Simulation summary

Within r²SCAN+U, Mn5OF11 (P1) is found to have an elastic constant C44 of 29.3 GPa, an elastic constant C55 of 24.8 GPa, an elastic constant C66 of 28.8 GPa, an elastic constant C14 of -7.6 GPa, an elastic constant C15 of -2.5 GPa and an elastic constant C16 of 2.6 GPa.
ordered Ni3Sb0.5As0.5 (#123) was studied in DFT (r2SCAN), where its cell volume per atom equals 11.9 Å³/atom.
The point defect N(O) in KBa7V4O16TeI (#1) was studied in the study of a defect in HSE06 (with r²SCAN's lattice and size correction), where its depth of the defect donor level from the conduction band edge (HSE06 hybrid functional) equals 2.32 eV, its HSE06 acceptor ionisation energy of the defect, measured from the top of the valence band equals 1.15 eV and its deepest defect energy level above the VBM or below the CBM, whichever is closer (DFT-HSE06) equals 1.15 eV.
Within DFT (r2SCAN), Hf3Co2Pd (#123) (remark: metallic, and in good metals electrons carry most of the heat) is found to have a Pugh's ratio B/G of 2.47, a longitudinal sound velocity vL of 4.31 km/s, a S-wave velocity VS of 2.21 km/s, a vm of 2.48 km/s, a Debye temperature TD of 289 K and a minimal lattice thermal conductivity (k_min) of 0.75 W m-1 K-1.
BiP (C2/m) was studied in r²SCAN+rVV10, where its spectral reflectance R(λ) at 450 nm equals 50 %, its spectral reflectance R(λ) at 550 nm equals 53 %, its spectral reflectance R(λ) at 633 nm equals 55 % and its spectral reflectance R(λ) at 650 nm equals 55 %.
Within DFT (r2SCAN), the (101) face of anti-ThCr2Si2-type La2BiO2 is found to have a WF of 3.57 eV.
Ba3La2O6 (#164) was studied in DFT (r2SCAN), where its cell volume per atom equals 19.4 Å³/atom.
Within r²SCAN+rVV10, Ti3SO5 (P31m) (remark: doubtful: it includes the strain energy of another functional's geometry) is found to have a ΔHf of -2.95 eV atom⁻¹.
The point defect Zr(Lu) in SrLuCuS3 (#63) (Δμ at the growth limit of lowest defect ΔHf) was studied in r²SCAN with HSE06 band edges (remark: further charges may be stable), where its defect formation energy E^f for a mid-gap Fermi level equals -0.08 eV.
AlAs(110) [F-43m] on an AlInN2(100) [Pmc21] [wurtzite (11-20)] substrate was studied in r²SCAN+rVV10, where its interfacial work of separation equals 1.59 J m⁻², its minimum interfacial distance equals 1.85 Å and its interface dipole (ID) equals 0.76 eV.
RbAgPdCl6 (#149) was studied in r²SCAN+rVV10, where its energy above the ground-state hull equals 90 meV atom⁻¹, its atomisation energy per atom equals 2.81 eV atom⁻¹ and its density equals 3.22 g/cc.
74ZrO2·20HfO2·6SiO2 glass was studied in r²SCAN+rVV10 (remark: a learned potential made the glass), where its specific heat capacity in the harmonic approximation at 100 K equals 0.158 J/(g K), its specific heat capacity in the harmonic approximation at 150 K equals 0.248 J/(g K), its specific heat capacity in the harmonic approximation at 200 K equals 0.318 J/(g K), its specific heat capacity in the harmonic approximation at 250 K equals 0.370 J/(g K), its specific heat capacity in the harmonic approximation at 300 K equals 0.408 J/(g K) and its specific heat capacity in the harmonic approximation at 400 K equals 0.457 J/(g K).